HSE06 gives LaCuO2 (P6_3/mmc) (temperature: 300) a lattice thermal conductivity in its best direction at 300 K by the Boltzmann equation in HSE06 of 19.45 W/(m K), a mean lattice thermal conductivity with one isotope of each element at 300 K by the Boltzmann equation in HSE06 of 15.59 W/(m K), a share of the heat-carrying phonons' scattering that is by four-phonon collisions at 300 K by the Boltzmann equation in HSE06 of 9.1 %, a free path beyond which half of the heat is carried at 300 K by the Boltzmann equation in HSE06 of 130.2 nm, a lattice thermal conductivity along a at 300 K by the Boltzmann equation in HSE06 of 13.55 W/(m K) and a lattice thermal conductivity along b at 300 K by the Boltzmann equation in HSE06 of 13.55 W/(m K).
HSE06 gives Ga4GeSb2Te (I-4) (temperature: 300) a lattice thermal conductivity in its best direction at 300 K by the Boltzmann equation in HSE06 of 13.47 W/(m K), a mean lattice thermal conductivity with one isotope of each element at 300 K by the Boltzmann equation in HSE06 of 12.97 W/(m K), a share of the heat-carrying phonons' scattering that is by four-phonon collisions at 300 K by the Boltzmann equation in HSE06 of 9.0 %, a free path beyond which half of the heat is carried at 300 K by the Boltzmann equation in HSE06 of 130.4 nm, a lattice thermal conductivity along a at 300 K by the Boltzmann equation in HSE06 of 13.47 W/(m K) and a lattice thermal conductivity along b at 300 K by the Boltzmann equation in HSE06 of 13.47 W/(m K).